Formula & Space group & Functional & Result \\
\hline
tetragonal CsBaCl3 & No. 127 & PBEsol+D3 & cell volume 380.7 Å³; number of formula units Z 2 \\
trigonal Hg4Ti2Te3S & No. 164 & DFT-r2SCAN & cell volume 1062 Å³; number of atoms in the cell 40; volume per atom 26.55 Å³ \\